Computed values

GdPdZn [Pnma, orthorhombic] was studied in DFT-r2SCAN, where its net magnetic moment equals 0.00 μB per formula unit. Within DFT-HSE06, LiCu5Al6Si11P20Se4 [P1] is found to have a net magnetic moment of 0.00 μB per formula unit.